According to r2SCAN, with independent particles, monoclinic Cu₃AsSe₃S (Cm) has a film's extinction coefficient k at 193 nm of 1.88 and a film's refractive index n at 193 nm of 2.39.